Simulation summary

SevenNet-l3i5 (machine-learned potential) predicts that LiBeIrCu (F-43m, cubic) has a unit cell volume of 176.1 Å³ and a number of atoms in the cell of 16.